compound & functional & remark & result \\
\hline
amorphous In43Ga37Al13Zn7 oxide & r2SCAN+rVV10 & a learned potential made the glass; this method failed its lab check; its conductivities tend to be low & Allen-Feldman thermal conductivity (600 K) 0.889 W/(m K) \\
Ge$_{44}$Se$_{12}$Si$_{21}$Te$_{23}$ glass & r2SCAN+rVV10 & a learned potential made the glass; this method failed its lab check; its conductivities tend to be low & Allen-Feldman thermal conductivity (100 K) 0.172 W/(m K); Allen-Feldman thermal conductivity (150 K) 0.186 W/(m K); Allen-Feldman thermal conductivity (200 K) 0.192 W/(m K); Allen-Feldman thermal conductivity (250 K) 0.195 W/(m K); Allen-Feldman thermal conductivity (400 K) 0.198 W/(m K); Allen-Feldman thermal conductivity (500 K) 0.199 W/(m K) \\